{"formula": "orthorhombic Lu2 O5 Zr1", "sg": "Cmcm, #63", "xc": "DFT (r2SCAN)", "remark": "without LO-TO splitting", "highest zone-center phonon [cm-1]": 721}
{"formula": "monoclinic Re1 S1 Se5 W2", "sg": "Cm, #8", "xc": "r2SCAN+D3(BJ)", "density [g/cm³]": 9.078, "mean distance to the nearest neighbour [Å]": 2.461, "lattice constant a [Å]": 5.669, "lattice constant b [Å]": 9.769, "lattice constant c [Å]": 6.727, "β of the conventional cell [°]": 105.6}
{"formula": "tetragonal Ba₂OTe (001)/orthorhombic Ag₂BaSnS₄ (001) interface", "xc": "r2SCAN+rVV10 with HSE06 band edges", "valence offset (film less substrate) [eV]": -0.22, "conduction offset (film less substrate) [eV]": 0.88}
{"formula": "TiTaMo2", "sg": "P4/mmm", "case": "Nb substituting for Ta, 1 in 8", "xc": "DFT (PBEsol)", "substitution energy [eV]": 0.08}
{"formula": "(1 1 2) monoclinic Fe3 Ir4 surface", "sg": "C2/m, #12", "xc": "DFT (r2SCAN)", "surface energy [J/m2]": 2.27}
{"formula": "tetragonal Ga1 Mo1 Ni6", "sg": "P4/mmm, #123", "xc": "DFT (r2SCAN)", "bulk modulus [GPa]": 226}
{"formula": "tetragonal Mn₃Ga (001) deposited on cubic magnesium selenide (100)", "xc": "r2SCAN+rVV10", "remark": "this method failed a lab check: work of separation", "work of separation [J/m²]": 1.18}
{"formula": "Co3PdN", "sg": "Pm-3m", "xc": "DFT (r2SCAN)", "density [g/cm³]": 9.06, "energy above competing phases [meV/atom]": -8, "cohesive energy [eV/atom]": 4.63, "states at Fermi level [per eV per atom]": 0.77}
{"formula": "monoclinic antimony telluroiodide", "sg": "C2/m, #12", "xc": "r2SCAN+D3", "calculated least direct gap [eV]": 1.33}
{"formula": "Gd2Si2O7", "sg": "C2/m", "xc": "DFT (r2SCAN)", "bulk modulus [GPa]": 141}
{"formula": "rhombohedral Ba3 Lu4 O9", "sg": "R32, #155", "case": "shear strain of +1.8% between the [112̄0] and [11̄00] directions", "xc": "DFT (PBEsol)", "lowest optical phonon at the zone centre (negative if imaginary) [cm⁻¹]": 17.81, "mean electronic relative permittivity": 4.421, "long-wavelength refractive index (mean over directions)": 2.103}
{"formula": "tetragonal Ba₂Nb₅O₉ (001) deposited on orthorhombic platinum dioxide (110)", "xc": "r2SCAN+rVV10", "shortest distance across [Å]": 1.93, "interface dipole [eV]": -4.77}